Simulation summary

| formula | space group | case | experimental value | functional | remark | result |
|---|---|---|---|---|---|---|
| InAu2Sb | Pmmm | - | - | HSE06 | doubtful: it includes the strain energy of another functional's geometry | ΔEf -0.1 eV atom⁻¹ |
| Cs2CuCl4 | Pnma | - | bulk modulus = 15 GPa | r²SCAN+D4 | - | K0 15 GPa |
| Cs2CdS2 | Ibam | -1.6% biaxial strain in the (010) plane | - | HSE06 | - | calculated electronic band gap 3.4 eV |
| Cs2LiAl3F12 | R-3m | substitutional O impurity at the F site, site 18h at 0.13 0.87 0.18, in the growth that favours it most | - | r²SCAN with HSE06 band edges | - | ΔEf(q = -1) with the Fermi energy at the VBM 5.74 eV |
| LaRuGe3 | I4mm | - | - | r2SCAN | - | per-atom electron population of the occupied La(5d) states 2.1; EF-referenced center of mass of the occupied La 5d partial DOS -2.80 eV; per-atom electron population of the occupied La(4f) states 0.2; EF-referenced center of mass of the occupied La 4f partial DOS -1.67 eV; per-atom electron population of the occupied Ru(4d) states 7.5; EF-referenced center of mass of the occupied Ru 4d partial DOS -2.43 eV |
| SbO(PO4) | C2/c | - | - | r²SCAN+rVV10 | - | ΔEf -2.0 eV atom⁻¹ |
| K2TaBr6 | P2_1/c | - | - | r²SCAN+rVV10 | - | valence-band hole effective mass at an angle of 5° to the reciprocal axis a* 2.8 m₀; b-axis hole mass mh,b 3.0 m₀; hole eff. mass (5° from c) 4.8 m₀ |
| Be0.9Ti0.1O0.94N0.1/GaN gate stack | - | - | - | r²SCAN with hybrid band edges | a learned potential made the glass | valence band lineup (semiconductor measured from the insulator) 1.164 eV |